DFT results

Within r²SCAN+rVV10, C<sub>11</sub>H<sub>10</sub>CdN<sub>2</sub>O<sub>5</sub> in P-1 is found to have an electron DOS effective mass of 6.7 m_e, a conduction-band effective DOS at room temperature of 4.3e+20 per cm³, an energy separation to the next conduction band of 0.10 eV, a m<sub>h</sub>* of 11 m_e, a m*<sub>DOS</sub>,h of 9.0 m_e and an effective density of states at the valence band edge at room temperature of 6.8e+20 per cm³.

Within r²SCAN+rVV10, amorphous Ta38Ga37Ti25 oxide (remark: a learned potential made the glass) is found to have a Cahill-Pohl minimum thermal conductivity at room temperature of 0.87 W/m·K, a high-T Cahill-Watson-Pohl minimum thermal conductivity of 0.95 W/m·K, a v<sub>L</sub> of 4.55 km/s and a v<sub>T</sub> of 2.43 km/s.